| compound | space group | theory | remark | result |
|---|---|---|---|---|
| Ba-Pt compound Ba2Pt | P-3m1 | r2SCAN | - | magnetic moment 0.00 μB per formula unit |
| wurtzite-derived zinc antimony nitride | - | PBE | - | total magnetic moment per formula unit 0.00 μB |
| hexagonal BaVSe3 | - | HSE06 | - | total magnetic moment per formula unit 1.00 μB |
| thallium neodymium telluride TlNdTe2 | R-3m | WC | other calculations of this phase find no net moment | magnetic moment 3.04 μB per formula unit |
| Heusler ScCu2Al | - | PBE | - | total magnetic moment per formula unit 0.00 μB |
| GeSe2S8O18F6 | P-1 | r²SCAN+D4 | - | total magnetization 0.00 μB per formula unit |
| manganese platinum selenide MnPtSe4 | C2/m | HSE06 | other calculations of this phase find no net moment | magnetic moment 3.12 μB/formula unit |
| Ni-Zn compound Ni3Zn | Pm-3m | BEEF-vdW | - | total spin moment 1.20 μB/formula unit |
| MnZn3Te2Se2 | Cmm2 | PBEsol+SOC | not the ground state | total spin moment 4.99 μB/formula unit |
| sodium yttrium oxide | C2/c | r2SCAN | - | magnetic moment 0.00 μB/formula unit |
| orthorhombic Y2TiO5 | Pnma | HSEsol | - | magnetic moment 0.00 μB per formula unit |
| potassium sodium zinc antimonide KNa2Zn3Sb3 | R32 | HSEsol | - | magnetic moment per formula unit 0.00 μB |
| manganese(II) nitride | I4/mmm | PBEsol | not the ground state | total magnetization 6.49 μB per formula unit |
| iron tin germanide Fe2SnGe | P-3m1 | r2SCAN | the magnetic order is undecided | total magnetization per formula unit 4.82 μ_B |
| yttrium scandium manganese silicide YScMn2Si2 | P4mm | r2SCAN | - | magnetic moment 0.00 μB per formula unit |
| Ga2SiS | I-42d | HSE06 | - | net moment 0.00 μB/formula unit |
| manganese palladium bismuth antimonide Mn4Pd4BiSb3 | P-43m | HSE06 | another spin order may be lower | net moment per formula unit 17.21 μB |
| iron aluminum boride FeAlB | Pmma | r2SCAN | - | net moment per formula unit 0.65 μB |
| molybdenum dioxide | Fm-3m | r²SCAN+SOC | - | magnetic moment per formula unit 2.00 μB |
| Cs8Mg32Sb3As21 | P4mm | r2SCAN | - | total magnetization per formula unit 0.00 μ_B |
| yttrium copper chloride YCuCl4 | Pc | r²SCAN+D4 | - | net magnetic moment 0.00 μB/formula unit |
| vanadium(III) fluoride | P42/mnm | r2SCAN | - | total spin moment 0.00 μB per formula unit |
| lanthanum chromium germanide LaCrGe2 | Cmcm | PBE | another spin order may be lower | magnetic moment 3.49 μB per formula unit |
| Fe-Zn compound FeZn | P4/mmm | r2SCAN | - | total magnetization 2.5 μB per formula unit |